DFT results

Formula, Space group, System, Functional, Result
AgAuSiSe3, Cc, "temperature: 600, bands: hse06, carriers: electrons, doping: 19", perturbation theory (r2SCAN), "electronic permittivity, as AMSET was given it 7.3"
Hf2V3Pt, R-3m, -, PBEsol+DMFT, largest lasting moment of a d shell in the paramagnet 0.239 μB; largest instantaneous moment of a d shell 1.914 μB; mass enhancement of the quasiparticles 1.252